Formula & Space group & Theory & Colour CIELAB (L*) & Colour CIELAB (a*) & Colour CIELAB (b*) & Colour CIELAB (C*) \\
\hline
MgNiRuP₂ & I4̄m2 & DFT (r2SCAN) & 73 & 5 & 7 & 9 \\
Ca₃IrAl₃Si₂ & P6̄2m & DFT (r2SCAN) & 75 & -1 & 5 & 5 \\
Cs₂Y₂Bi₂S & I4/mmm & r2SCAN+rVV10 & 62 & -1 & -2 & 2 \\
Ti₃CuAl₂C & Fd3̄m & DFT (r2SCAN) & 77 & 0.00 & 6 & 6 \\